HSE12s gives EuCu2Al [R-3m] a cell volume (hexagonal axes, 12 atoms) of 258.2 Å³.